First-principles data

crystal & space group & functional & result \\
\hline
NaV5S8 & Cm & r²SCAN & effective density of valence states at 300 K 1e+20 per cm³; distance to the next valence band of its spin 0.02 eV; distance to the valence top of the other spin 0.03 eV \\
PaPuGe2O8 & No. 119 & r²SCAN & effective density of valence states at 300 K 1.1e+21 per cm³; distance to the next valence band of its spin 0.12 eV \\
CeYBr6 & No. 12 & r2SCAN+rVV10 & effective density of valence states at 300 K 3.1e+21 per cm³; distance to the next valence band of its spin 1.78 eV; distance to the valence top of the other spin 1.79 eV \\
Na3CoGa3O8 & No. 166 & r2SCAN+U & effective density of valence states at 300 K 3.1e+20 per cm³; distance to the next valence band of its spin 0.00 eV; distance to the valence top of the other spin 0.15 eV \\
Mn3Ti3Te2O16 & Cm & r2SCAN+U & effective density of valence states at 300 K 3.4e+20 per cm³; distance to the next valence band of its spin 0.43 eV; distance to the valence top of the other spin 1.16 eV \\
Gd2Cu2O2TeS & No. 99 & r²SCAN & effective density of valence states at 300 K 9.3e+19 per cm³; distance to the next valence band of its spin 0.00 eV; distance to the valence top of the other spin 0.01 eV \\
Mn3Ti(PO4)4 & No. 6 & r2SCAN+U & effective density of valence states at 300 K 1e+20 per cm³; distance to the next valence band of its spin 1.23 eV; distance to the valence top of the other spin 1.33 eV \\
GdMoN3 & C2/c & r²SCAN & effective density of valence states at 300 K 1.7e+19 per cm³; distance to the next valence band of its spin 0.09 eV; distance to the valence top of the other spin 0.11 eV \\
NiWO(PO4)2 & Pnma & r2SCAN+U & effective density of valence states at 300 K 2.1e+20 per cm³; distance to the next valence band of its spin 0.00 eV; distance to the valence top of the other spin 0.18 eV \\
PuI2F & R3m & r2SCAN+rVV10 & effective density of valence states at 300 K 1.4e+20 per cm³; distance to the next valence band of its spin 0.19 eV; distance to the valence top of the other spin 1.00 eV \\
NaTl2MoF6 & No. 225 & r2SCAN+U & effective density of valence states at 300 K 2.1e+21 per cm³; distance to the next valence band of its spin 0.00 eV; distance to the valence top of the other spin 1.80 eV \\
Rb3TaF7 & No. 8 & r²SCAN & effective density of valence states at 300 K 1.3e+21 per cm³ \\
ZrMoO4 & I41/amd & r2SCAN+U & effective density of valence states at 300 K 1.5e+20 per cm³; distance to the next valence band of its spin 0.02 eV; distance to the valence top of the other spin 0.56 eV \\
CrTi6O12 & P-1 & r2SCAN+U & effective density of valence states at 300 K 3.8e+20 per cm³; distance to the next valence band of its spin 0.03 eV; distance to the valence top of the other spin 2.83 eV \\
CrAt3 & No. 148 & r2SCAN+rVV10 & effective density of valence states at 300 K 5.3e+19 per cm³; distance to the next valence band of its spin 0.00 eV; distance to the valence top of the other spin 0.16 eV \\
Cu2InF6 & No. 58 & r²SCAN & effective density of valence states at 300 K 8.4e+20 per cm³; distance to the next valence band of its spin 0.00 eV; distance to the valence top of the other spin 1.17 eV \\